MoNaF4 (space group P2_1/c, No. 14) by r2SCAN -> maximum magnetic moment on an individual atom 1.65 Bohr magnetons, magnetic polarization J 0.00 T, E(lowest non-FM order) − E(FM) -17 meV per magnetic atom
rock-salt BaO (space group Fm-3m) by HSE06 -> calculated smallest valence-to-conduction band separation at the same k-point 3.32 eV; vs experimental value: smallest direct gap = 3.98 eV (NaCl type, single crystal, 2 K, direct gap at X point)
Pa4CoHo2O14 (space group P4_2/mnm, No. 136) by r²SCAN+U -> rigidity modulus 51 GPa, Young's modulus of elasticity 137 GPa
TeSe (space group P3_221, No. 154), gap: HSE06, wavelength: 589, thickness: 500 by r²SCAN+D4 with independent particles and HSE06's gap -> ε_∞ (IPA) 14.42
scacchite (MnCl2) (space group R-3m, No. 166), double counting: following, kelvin: 600 by PBEsol+DMFT at 600 K -> magnetic-ion share of the DMFT DOS at the gap edge where that share is smaller (0 if gapless or if a wide band sets the gap) 60 %, mean long-time local moment on manganese in dynamical mean-field theory 4.9 Bohr magnetons
ScLaS2 (space group R-3m, No. 166) by isotropic Eliashberg theory in r²SCAN -> T_c (isotropic Migdal–Eliashberg) 0.5 K
K3VO8C (space group Cm, No. 8) by r2SCAN -> calculated electronic band gap 2.70 eV
L12 Pt3Y by optB88-vdW -> density of states within about 0.2 eV of the Fermi energy 0.721 states/eV per atom, ⟨v_F⟩ 3.988 10⁵ m/s
LiBaSb (space group P-6m2) by a fit to the RPA's screening (on r²SCAN's bands) -> screening wavenumber 1.11 Å⁻¹
TiN: the TiN(001) surface with 1 Hf, 1 N and 2 H added, structure 2f8e86 by PBEsol -> energy change from the start -4.40 eV
ordered Rb0.25K0.75I (space group Pm-3m, No. 221) by PET-OMAD-S (machine-learned potential) -> aggregate shear-wave velocity V_S 1.248 km s⁻¹, Θ_D (elastic) 117.1 K
BeTe (space group F-43m, No. 216) by PBE0@PBE -> calculated minimum direct energy gap 5.120 eV; vs experimental value: smallest direct gap = 4.1 eV (298 K)
CdNa2F4 (space group Cmmm, No. 65) by r2SCAN -> V/N 15.0 Å³/atom
MoTaN2 (space group Imm2, No. 44) by LDA -> density of states within about 0.2 eV of the Fermi energy 0.340 states/eV per atom, ⟨v_F⟩ 5.095 10⁵ m/s
Nb2TaTiC4 (space group P4/mmm, No. 123) by r2SCAN -> frequency of the lowest Γ-point optical mode (negative values denote imaginary frequencies) 177.8 cm-1
vacancy-ordered double perovskite SnCs2I6 by PBEsol (remark: without LO-TO splitting) -> maximum zone-center phonon frequency (no LO-TO splitting) 157 cm-1